r²SCAN, against HSE06's band edges predicts that interstitial H in Ag3TaTe3Se (space group Pmn21) has a donor transition level below the conduction band minimum of 0.87 eV, a depth of the defect's deepest level from the nearer band edge of 0.34 eV, an acceptor ionisation energy (EA − EV) of 0.34 eV and an E_f(H_i⁺, EF = E_VBM) of 1.26 eV.
r²SCAN+rVV10 gives a (010)-oriented surface of CdTe2 (space group Pnnm) a surface energy σ of 0.33 J/m².
r²SCAN+rVV10 with HSE06 band edges predicts that Te vacancy in NiAs-type MgTe (space group P63/mmc) (remark: further charges may be stable) has an E(+2/+1) - E_VBM of 1.38 eV and an E_CBM - E(+2/+1) of 0.13 eV.
r²SCAN predicts that Ca8Pd2In (space group C2/m) has a reflectance at 450 nm of 51 %, a reflectance at 550 nm of 60 %, a reflectance at 633 nm of 66 % and a reflectance at 650 nm of 66 %.
r²SCAN+rVV10 predicts that BaTa3Se6 (space group P6_3/mcm) has a spectral width of the hyperbolic regime of 0.16 eV and a ⟨ε2^inter⟩ (800–2500 nm) of 0.02.
r²SCAN predicts that HfMoSb (space group I4/mmm) has a rigidity modulus of 48.1 GPa and an elastic modulus (E) of 126 GPa.
r²SCAN predicts that ErCoSi (space group Pnma) has an electric field gradient (EFG) Vzz at cobalt nuclei of 4.87 ×10²¹ V/m², a η of the EFG at Co of 0.93, a magnitude of CQ(Co) of 49.5 MHz, a highest Co NQR frequency of 9.61 MHz, an electric field gradient (EFG) Vzz at silicon nuclei of 1.49 ×10²¹ V/m² and a η of the EFG at Si of 0.54.
r²SCAN+rVV10 predicts that NH4LiPO3F (space group P2_1/c) has an electric field gradient (EFG) Vzz at lithium nuclei of -0.044 ×10²¹ V/m², a η of the EFG at Li of 0.90, a magnitude of CQ(Li) of 0.043 MHz, a highest Li NQR frequency of 0.024 MHz, an electric field gradient (EFG) Vzz at phosphorus nuclei of 8.16 ×10²¹ V/m² and a η of the EFG at P of 0.13.
r²SCAN gives nabimusaite (KCa12Si4O18(SO4)2F) a K RMS displacement per axis at 298 K of 0.153 angstrom, a Ca RMS displacement per axis at 298 K of 0.081 angstrom, a Si RMS displacement per axis at 298 K of 0.067 angstrom, a S RMS displacement per axis at 298 K of 0.080 angstrom, an O RMS displacement per axis at 298 K of 0.098 angstrom and a F RMS displacement per axis at 298 K of 0.076 angstrom.
r²SCAN predicts that UCu5Sn (space group P6_3/mmc) has a Bader volume averaged over U sites of 20.8 Å^3, a Bader volume averaged over Cu sites of 13.3 Å^3 and a Bader volume averaged over Sn sites of 21.1 Å^3.
r²SCAN gives Ba7Ir6O19 (space group C2/m) a bulk-to-shear modulus ratio of 2.36, a compressional wave velocity of 4.51 km/s, a vt of 2.35 km/s, a mean acoustic wave velocity of 2.62 km/s, a Debye temperature (ΘD) of 320 K and a minimum lattice thermal conductivity κ_min of 0.86 W/m-K.
r²SCAN gives a neutral missing cadmium atom in CdGaAsS (space group R3m) (Cd-rich regime) a ΔEf of 3.13 eV.
r²SCAN gives Sr2Pt4SnSb3 (space group P-4m2) an unscreened plasma energy of the conduction electrons of 4.51 eV, a lowest unscreened intraband plasma energy over electric-field directions of 3.25 eV, a lowest plasmon energy of 13.33 eV, a LSPR quality factor −ε′/ε″ (λ = 633 nm) of 0.29, an αs (opaque sample) of 42 % and a luminous transmittance of a 10 nm thick film of 37 %.
r²SCAN+U predicts that Ba4Bi3FeO12 (space group Im-3m) has an E_form of -2.10 eV atom⁻¹.
r²SCAN+rVV10 shifted to the HSE06 gap gives Rb2PtS2 (space group Immm) a calculated optical absorption onset relative to Eg of 0.69 eV, a direct absorption edge (α = 10 μm⁻¹) of 3.48 eV, a linear absorption coefficient (direct transitions, 589 nm) of 0.00 per μm and an ideal solar conversion efficiency of a 0.5 micron thick PV cell without phonon-assisted absorption of 2.5 %.
CHGNet 0.3.0+D3(BJ) (machine-learned potential) gives SC16 GaAs (biaxial ε∥ = +0.75%, (111) plane) an energy relative to the unstrained structure of 0.478 meV atom⁻¹ and an average of the two in-plane principal stresses (tension taken as positive) of 0.467 GPa.
r²SCAN predicts that Ti3IrS6 (space group R-3) has an unscreened plasma energy of the conduction electrons of 2.63 eV, a lowest unscreened intraband plasma energy over electric-field directions of 2.21 eV, a lowest plasmon energy of 21.50 eV, an αs (opaque sample) of 56 %, a luminous transmittance of a 10 nm thick film of 44 % and a spectral width of the hyperbolic regime of 0.00 eV.
r²SCAN+rVV10 predicts that tetragonal MoO2(101) on top of cubic Cu3TaS4(110) (remark: this method failed a lab check: work of separation) has a work per unit area to separate the interface into two free surfaces of 0.912 J/m².
r²SCAN gives MgCu (space group Pm-3m) a bulk modulus of 77 GPa.
r²SCAN gives V6WGe (space group Amm2) a reflectance at 450 nm of 52 %, a reflectance at 550 nm of 51 %, a reflectance at 633 nm of 56 % and a reflectance at 650 nm of 56 %.
HSE06 with r²SCAN's spin-orbit shift gives a vertical GaS/WTeSe heterostructure of monolayers a calculated Eg(WTeSe) of 1.49 eV and a calculated Eg(GaS) of 3.30 eV.
r²SCAN+rVV10 shifted to the HSE06 gap predicts that CrSe3 (space group P2_1/m) has a calculated optical absorption onset relative to Eg of 0.80 eV, a direct absorption edge (α = 10 μm⁻¹) of 1.24 eV, a linear absorption coefficient (direct transitions, 589 nm) of 17 per μm and an ideal solar conversion efficiency of a 0.5 micron thick PV cell without phonon-assisted absorption of 4.0 %.
HSE06 predicts that a substitutional sulfur impurity at the silicon site in non-crystalline silicon-oxygen (33.3 at.% Si and 66.7 at.% O) (remark: this method missed its lab check; a learned potential made the glass; HSE06 spreads holes too much in silica; often inside a band) has a standard deviation over sites of the vertical charge transition level above the VBM, charge +1 to +2 of 0.25 eV.
r²SCAN+U gives Nb2VO6 (space group P42/mnm) a VB1–VB2 splitting in the spin channel of the VBM of 0.04 eV.